Ir2Pt(0001) surface [P-3m1, #164], 20.0 Å thin film by rev-vdW-DF2 => work function 5.89 eV
Sc2CdO4 [R3m, #160] by MACE-MPA-0 (machine-learned potential) => lowest optical phonon at the zone centre (negative if imaginary) 64.64 cm⁻¹
Y6NiS5 [C2/m, #12] by r²SCAN => elastic constant (C44) 63.2 GPa, elastic constant (C55) 65.7 GPa, elastic constant (C66) 53.7 GPa, elastic constant (C15) -16.3 GPa, elastic constant (C25) 17.8 GPa, elastic constant (C35) 0.2 GPa
SnZrO3 [R-3, #148], free-standing 2D crystal, N = 2 layers by r2SCAN+rVV10 => cleavage energy 0.25 J/m²
ScMgNi10 [Pmmm, #47] by r2SCAN + spin-orbit coupling => magnetic anisotropy constant 0.50 MJ/m³, magnetic anisotropy energy 0.047 meV per magnetic atom, magnetic anisotropy field 3.7 T, magnetic hardness parameter 2.32, bound on the energy product 23 kJ/m³, spin magnetisation 0.34 T
LiGeBO4 [I-4, #82], Ge_{Li} by HSE (remark: further charges may be stable) => transition level above valence band (+3/+1) 2.18 eV, transition level below conduction band (+3/+1) 4.61 eV, transition level above valence band (+1/-1) 4.84 eV, transition level below conduction band (+1/-1) 1.95 eV
Mg4PdCu2 [R-3m, #166] by HISS => calculated band gap 0.00 eV
La2CoGeO6 [R-3] by HSE => sizes of the largest moments within atomic spheres (Co) 2.61 μB
Mg4NCl5 [C2/m, #12] by r2SCAN+rVV10 => energy above hull 32 meV/atom, cohesive energy 3.75 eV/atom, density 2.63 g/cm³
Ba2GaAsP [Pmmn] by r2SCAN+rVV10 => resistivity times mean free path along worst axis 134 ×10⁻¹⁶ Ω m²
Y4RuCu2In [R-3m, #166] by r²SCAN (remark: metallic, and in good metals electrons carry most of the heat) => bulk over shear modulus 2.47, longitudinal sound speed 4.31 km/s, transverse sound speed 2.21 km/s, mean sound speed 2.48 km/s, Debye temperature 263 K, minimum lattice thermal conductivity 0.62 W/(m K)
MnV4Se8(111) surface [F-43m, #216], terminated by Mn over Se, from the bulk band edges by r²SCAN => surface electron affinity 5.54 eV
RaSr2P2 [P-3m1] by r2SCAN+rVV10 => mean Bader charge (Ra) 1.37 e, mean Bader charge (Sr) 1.38 e, mean Bader charge (P) -2.06 e
Sr3OS2 [P-3m1, #164] by GGA-PBEsol => lowest optical phonon at the zone centre (negative if imaginary) 81.98 cm⁻¹, mean electronic relative permittivity 4.752, long-wavelength refractive index (mean over directions) 2.180, birefringence (extraordinary less ordinary index) 0.000
melt-quenched amorphous Zn38.1Al9.5O52.4 by r2SCAN+rVV10 (remark: a learned potential made the glass; this method failed its lab check; its conductivities tend to be low) => Allen-Feldman thermal conductivity (100 K) 0.439 W/(m K), Allen-Feldman thermal conductivity (150 K) 0.562 W/(m K), Allen-Feldman thermal conductivity (200 K) 0.645 W/(m K), Allen-Feldman thermal conductivity (250 K) 0.702 W/(m K), Allen-Feldman thermal conductivity (400 K) 0.789 W/(m K), Allen-Feldman thermal conductivity (500 K) 0.815 W/(m K)
M-Nb2O5, XPS Nb 3d5/2 signal by HSE => binding energy from the valence band top 203.44 eV